Calculated properties

Compound & Symmetry & System & Functional & Result \\
\hline
ordered Sn$_{0.4}$Si$_{0.6}$ & Imm2, orthorhombic & - & r2SCAN meta-GGA & theoretical band gap 0.00 eV \\
CrOCl & - & two-dimensional crystal & GGA-PBEsol & electron affinity 4.91 eV \\
In5N2P3 & Cm & neutral P interstitial, 30-atom cell, from the pure elements & PET-OMat-S (machine-learned potential) & formation energy 1.88 eV \\
PtO2 & P63mc & N on O's site, site 2b at 1/3 2/3 0.39, in equilibrium with the phases into which the crystal would decompose & r²SCAN+rVV10 with HSE06 band edges & formation energy with Fermi level in mid gap 3.04 eV \\